r²SCAN run on TmNiGe in Pnma, (100) surface, ending in Tm over NiGe finished: direction-averaged surface stress (tensile positive) = 1.3 N/m
r²SCAN run on Ni4W(110) slab in I4/m, terminated by Ni over Ni and W finished: direction-averaged surface stress (tensile positive) = 1.5 N/m
r²SCAN run on MnO8TaV2(100) slab in Cmmm, terminated by 2 O over MnTaV2O4 finished: direction-averaged surface stress (tensile positive) = 4.0 N/m
r²SCAN run on beta-Ga2O3(20-1) slab, terminated by a half layer of Ga over 2 O finished: direction-averaged surface stress (tensile positive) = -0.9 N/m